DFT results

1. WB (Pnma): PBE net magnetic moment 0.00 μB per atom
2. CrNbV2O8 (Cm): r2SCAN+U net magnetic moment 0.42 μB per atom
3. Mo2CH (I41/amd): r2SCAN net magnetic moment 0.00 μB per atom
4. HfNF (P4/nmm): PBE net magnetic moment 0.00 μB per atom
5. BeCoSiO4 (I212121): r2SCAN net magnetic moment 0.00 μB per atom
6. BaSrBe2O(BO3)2 (P312): r2SCAN+rVV10 net magnetic moment 0.00 μB per atom
7. Sc4Zr2Ru2Al (Immm): r2SCAN net magnetic moment 0.00 μB per atom
8. GaAlHfS5 (P-3m1): r2SCAN+rVV10 net magnetic moment 0.00 μB per atom
9. SrNi2In3 (P6/mmm): PBE net magnetic moment 0.00 μB per atom
10. KLuHf2O6 (P-3m1): PBE net magnetic moment 0.00 μB per atom
11. Cr2NiSb3 (R32): r2SCAN net magnetic moment 0.00 μB per atom
12. Cs2KCo2O5 (Cm): r2SCAN+U (remark: the magnetic order is undecided) net magnetic moment 0.10 μB per atom
13. NaLiBeI4 (I-4): r2SCAN+rVV10 net magnetic moment 0.00 μB per atom
14. Li5Ni2F12 (P1): r2SCAN+U (remark: the magnetic order is undecided) net magnetic moment 0.05 μB per atom
15. SrPbTe2 (R-3m): rev-vdW-DF2 net magnetic moment 0.00 μB per atom
16. NaPd2 (Fd-3m): r2SCAN net magnetic moment 0.00 μB per atom
17. MgPd6PbB (F-43m): r2SCAN net magnetic moment 0.00 μB per atom
18. HfAuAl (Pnma): r2SCAN net magnetic moment 0.00 μB per atom
19. BaCuBi (P63/mmc): r2SCAN+rVV10 net magnetic moment 0.00 μB per atom
20. Ca3ScAs3 (R3c): r2SCAN net magnetic moment 0.00 μB per atom
21. bismuth(III) telluride (P-3m1): PBE net magnetic moment 0.00 μB per atom
22. MgHfZr (P4/nmm): r2SCAN net magnetic moment 0.00 μB per atom
23. Lu2PtCO2 (Immm): r2SCAN+rVV10 net magnetic moment 0.00 μB per atom
24. CsAg (P42/nnm): PBE net magnetic moment 0.00 μB per atom